1. Pd-Au-In compound PdAu$_3$In$_2$ (C2/m), (100) face, 11.9 Å slab: DFT-PBEsol mean distance to the nearest neighbour 2.752 Å, distance between the film's outermost nuclei 11.28 Å, shortest distance between two atoms 2.644 Å
2. NaAgAl2S4 (I-4): DFT-HSE06 (remark: doubtful: two programs disagree under PBEsol) mean distance to the nearest neighbour 2.358 Å, lattice constant c 9.991 Å, mean distance from the Al site to its 4 nearest neighbours 2.258 Å
3. strontium calcium oxide (SrCa$_5$O$_6$) (C2/m), (010) face, 15.4 Å slab: DFT-HSE06 mean distance to the nearest neighbour 2.321 Å, distance between the film's outermost nuclei 13.55 Å, shortest distance between two atoms 2.256 Å
4. Hf-Ru-Rh compound Hf$_5$RuRh$_4$ (P4/mmm), (110) face, 7.0 Å slab: DFT-r2SCAN mean distance to the nearest neighbour 2.717 Å, distance between the film's outermost nuclei 4.728 Å, shortest distance between two atoms 2.631 Å
5. AlAs$_3$In$_4$Sb$_2$ (Cm), (010) face, 4.4 Å slab: DFT-r2SCAN mean distance to the nearest neighbour 2.570 Å, distance between the film's outermost nuclei 3.257 Å, shortest distance between two atoms 2.393 Å
6. As$_2$CdGe (I$\bar{4}$2d), with the lattice vectors of CdGeP$_2$: DFT-r2SCAN mean distance to the nearest neighbour 2.403 Å, mean distance from the As site to its 4 nearest neighbours 2.449 Å
7. AlAs$_2$Ga$_3$N$_2$ (Pm), with the lattice vectors of Ga$_3$AlN$_2$P$_2$: DFT-r2SCAN mean distance to the nearest neighbour 2.023 Å, mean distance from the As site to its 4 nearest neighbours 2.359 Å
8. BrLu$_3$O$_4$ (P4/mmm), with the lattice vectors of La$_3$O$_4$Br: DFT-r2SCAN mean distance to the nearest neighbour 2.443 Å, mean distance from the Lu site to its first shell of neighbours 2.326 Å
9. La6Al7 (R-3m), (10-11) surface, 5.0 Å film: DFT-r2SCAN mean distance to the nearest neighbour 2.975 Å, distance between the film's outermost nuclei 4.578 Å, shortest distance between two atoms 2.729 Å
10. titanium aluminum tin carbide (Ti$_4$AlSnC$_2$) (P$\bar{6}$m2), (11$\bar{2}$0) face, 4.6 Å slab: DFT-r2SCAN mean distance to the nearest neighbour 2.221 Å, distance between the film's outermost nuclei 3.166 Å, shortest distance between two atoms 1.993 Å
11. RbKBi2O4 (C2), (100) surface, 16.3 Å film: DFT-HSE06 mean distance to the nearest neighbour 2.228 Å, distance between the film's outermost nuclei 15.30 Å, shortest distance between two atoms 2.046 Å
12. Mg-Zr-Rh compound Mg$_2$ZrRh (P4mm), (110) face, 4.6 Å slab: DFT-r2SCAN mean distance to the nearest neighbour 2.698 Å, distance between the film's outermost nuclei 2.334 Å, shortest distance between two atoms 2.499 Å
13. Cu2In2Te3S (C2), +2.4% uniaxial strain along [001], other dimensions held: DFT-HSE06 mean distance to the nearest neighbour 2.507 Å, shortest distance from In to its first shell of neighbours 2.547 Å, longest distance from In to its first shell of neighbours 2.829 Å
14. Hf-Ni compound HfNi$_7$ (P$\bar{6}$m2), +1.2% shear deformation between [1$\bar{1}$00] and [0001]: DFT-PBEsol mean distance to the nearest neighbour 2.459 Å, shortest distance from Ni to its first shell of neighbours 2.393 Å, longest distance from Ni to its first shell of neighbours 2.683 Å
15. RhPd (P-3m1), (10-11) surface, 9.1 Å film: DFT-r2SCAN mean distance to the nearest neighbour 2.624 Å, distance between the film's outermost nuclei 8.850 Å, shortest distance between two atoms 2.571 Å
16. AlSi$_2$Zr$_6$ (P$\bar{6}$2m), with the lattice vectors of Zr$_6$Ga$_2$Al: DFT-r2SCAN mean distance to the nearest neighbour 2.847 Å, mean distance from the Si site to its 9 nearest neighbours 2.925 Å